DFT results

Q: What does r²SCAN+rVV10 give for zinc selenite (ZnSeO3) (Pbca)?
A: The E_coh is 3.82 eV per atom.

Task: estimate the r²SCAN+rVV10 result for Heusler Pd2ZrSn.
Answer: E_coh 5.36 eV per atom